At the r2SCAN with HSE06 band edges level, interstitial H in Cu2HgSiSe2S2 (Fmm2) (in the growth that favours it most) shows a defect formation energy at mid-gap of 1.36 eV.
According to r2SCAN+rVV10 with HSE06 band edges, antisite indium on the copper sublattice in ordered CuIn₀.₅Al₀.₅Te₂ (I4̄2m) (in the growth that favours it most) (remark: further charges may be stable) has a defect formation energy at mid-gap of 1.11 eV.
According to r2SCAN+rVV10 with HSE06 band edges, a substitutional fluorine impurity at the selenium site in BaLaAuTeSe₂ (Cmcm) (in the growth that favours it most) has a defect formation energy at mid-gap of 2.00 eV.
At the r2SCAN with HSE06 band edges level, Te on Sb's site in Li3DySb2 (P-3m1) (in the growth that favours it most) shows a defect formation energy at mid-gap of 0.20 eV.
According to r2SCAN with HSE06 band edges, interstitial La in La2W2O9 (P-1) (in the growth that favours it most) has a defect formation energy at mid-gap of 0.93 eV.
At the r2SCAN with HSE06 band edges level, a substitutional nitrogen impurity at the lead site in Ca-Pb compound Ca₂Pb (Pnma) (in the growth that favours it most) shows a defect formation energy at mid-gap of 1.81 eV.
According to r2SCAN+rVV10 with HSE06 band edges, a sulfur-site vacancy in Ag₂SnTe₂S (Cmc2₁) (in the growth that favours it most) (remark: further charges may be stable) has a defect formation energy at mid-gap of 1.09 eV.
According to r2SCAN+rVV10 with HSE06 band edges, Al on Si's site in Mg2SnSiAs4 (I-4) (in the growth that favours it most) has a defect formation energy at mid-gap of 0.33 eV.
According to r2SCAN with HSE06 band edges, a substitutional erbium impurity at the lanthanum site in lanthanum titanium oxide (La₂TiO₅) (Pnma) (site 4c at 0.1 0.25 0.22, in the growth that favours it most) (remark: further charges may be stable) has a defect formation energy at mid-gap of 0.40 eV.
According to r2SCAN with HSE06 band edges, a substitutional sulfur impurity at the fluorine site in Sr₂TeF₂ (I4/mmm) (in the growth that favours it most) (remark: further charges may be stable) has a defect formation energy at mid-gap of 1.15 eV.
At the r2SCAN+rVV10 with HSE06 band edges level, a substitutional sulfur impurity at the chlorine site in Rb₂SeI₂Cl₄ (I4/m) (in equilibrium with the phases into which the crystal would decompose) shows a defect formation energy at mid-gap of 0.82 eV.
According to r2SCAN with HSE06 band edges, a silver-site vacancy in AgNb(PO₄)₂ (C2/m) (in the growth that favours it most) (remark: further charges may be stable) has a defect formation energy at mid-gap of 0.78 eV.
At the r2SCAN with HSE06 band edges level, a substitutional iron impurity at the germanium site in Ag₂BeGeS₄ (I4̄) (in the growth that favours it most) (remark: further charges may be stable) shows a defect formation energy at mid-gap of 0.44 eV.
According to r2SCAN with HSE06 band edges, interstitial O in Bi6ZnO7(PO4)2 (C2) (in the growth that favours it most) has a defect formation energy at mid-gap of 1.43 eV.
At the r2SCAN with HSE06 band edges level, a substitutional sulfur impurity at the oxygen site in novgorodovaite (Ca₂(C₂O₄)Cl₂·2H₂O) (site 8j at 0.11 0.32 0.99, in equilibrium with the phases into which the crystal would decompose) (remark: further charges may be stable) shows a defect formation energy at mid-gap of 1.98 eV.
At the r2SCAN with HSE06 band edges level, chromium in an interstitial position in cubic Sc₂O₃ (Ia3̄) (in the growth that favours it most) (remark: further charges may be stable) shows a defect formation energy at mid-gap of 1.77 eV.
At the r2SCAN with HSE06 band edges level, the oxygen self-interstitial in monoclinic AlNbO₄ (in the growth that favours it most) (remark: further charges may be stable) shows a defect formation energy at mid-gap of 2.60 eV.
At the r2SCAN with HSE06 band edges level, interstitial O in Ca2Ti3O8 (C2/m) (in the growth that favours it most) (remark: further charges may be stable) shows a defect formation energy at mid-gap of 2.11 eV.
According to r2SCAN with HSE06 band edges, antisite titanium on the yttrium sublattice in α-Y₂TiO₅ (site 4c at 0.14 0.25 0.56, in the growth that favours it most) has a defect formation energy at mid-gap of 0.31 eV.
According to r2SCAN+rVV10 with HSE06 band edges, hydrogen in an interstitial position in orthorhombic Bi₂Se₃ (Pnma) (in the growth that favours it most) has a defect formation energy at mid-gap of 0.92 eV.
According to r2SCAN with HSE06 band edges, a substitutional nitrogen impurity at the oxygen site in bixbyite Y₂O₃ (in the growth that favours it most) has a defect formation energy at mid-gap of 1.69 eV.
According to r2SCAN with HSE06 band edges, interstitial In in BiInO3 (Pna21) (in the growth that favours it most) (remark: further charges may be stable) has a defect formation energy at mid-gap of 4.46 eV.
According to r2SCAN with HSE06 band edges, a substitutional fluorine impurity at the oxygen site in orthorhombic perovskite CaTiO₃ (site 4c at 0.48 0.25 0.58, in the growth that favours it most) (remark: further charges may be stable; By its imaginary polar vibration the perfect crystal would distort at 0 K, and these numbers are for the undistorted form) has a defect formation energy at mid-gap of -1.58 eV.
At the r2SCAN with HSE06 band edges level, a tantalum-site vacancy in sodium tantalum oxide (NaTa₃O₈) (Ibam) (site 8j at 0.24 0.26 0, in the growth that favours it most) (remark: further charges may be stable) shows a defect formation energy at mid-gap of 6.22 eV.